Simulation summary

Task: estimate the HSE06 with spin-orbit coupling result for Ba3SiTeSe4 (I4/mcm, tetragonal).
Answer: calculated energy gap 2.17 eV

Task: estimate the HSE06 hybrid DFT result for K2HgZnAs2 (P-6m2, hexagonal).
Answer: calculated energy gap 0.00 eV

Task: estimate the r2SCAN+rVV10 result for C36H34O2 (P-1, triclinic).
Answer: calculated energy gap 1.85 eV

Task: estimate the r2SCAN+SOC result for VTi2SiC4 (P3m1, trigonal) (on the lattice of WTi2SiC4).
Answer: calculated energy gap 0.00 eV

Q: What does MGGAC give for VIr3 (Pm-3m, cubic) (+1.5% uniaxial strain along [001])?
A: The calculated energy gap is 0.00 eV.

Q: What does HSE06 hybrid DFT give for Ag3TiF9 (Cc)?
A: The calculated energy gap is 1.07 eV.

Q: What does HSE06 hybrid DFT give for Sn2Si2CGe3 (Cmm2, orthorhombic)?
A: The calculated energy gap is 0.00 eV.

Q: What does HSE06 hybrid DFT give for Pb2CdSnSe4 (R3m) (-1.6% uniaxial strain along [0001])?
A: The calculated energy gap is 0.61 eV.

Q: What does HSE06 hybrid DFT give for Ba10YBi9O30 (P-1, triclinic)?
A: The calculated energy gap is 1.10 eV.

Q: What does r2SCAN+rVV10 give for Tl3RhO3 (P21/m, monoclinic)?
A: The calculated energy gap is 0.00 eV.

Q: What does optB86b-vdW give for In3SbTe2 (IST) (P-3m1, trigonal)?
A: The calculated energy gap is 0.00 eV.

Q: What does M05-2X give for Sc2AlN3 (Immm, orthorhombic)?
A: The calculated energy gap is 4.44 eV.